Calculated properties

Crystal & Symmetry & Theory & Remark & Result \\
\hline
TiTe3 & P4/mmm & DFT-r2SCAN & another spin order may be lower & magnetic moment 1.96 μB per formula unit \\
Ba$_{3}$In$_{2}$Ge$_{4}$ & P31m, no. 157 & DFT-r2SCAN & - & magnetic moment per formula unit 0.00 μB \\
VNi$_{2}$Si$_{2}$ & I4/mmm, no. 139 & r2SCAN+rVV10 & another spin order may be lower & magnetic moment 1.11 μB/formula unit \\
NpSe & Pm$\bar{3}$m, no. 221 & PBEsol+D3(BJ) & another spin order may be lower & net moment 4.56 μB/formula unit \\